r²SCAN+rVV10 gives Cs2AgNbS4 (space group #70) a cell volume (64 atoms) of 2031 Å³ and a volume per atom of 31.74 Å³.